Computed values

Task: estimate the r2SCAN+rVV10 result for RbLi₂Sc₃O₆ (rubidium lithium scandium oxide) in R3m.
Answer: magnetic moment per formula unit 0.00 μB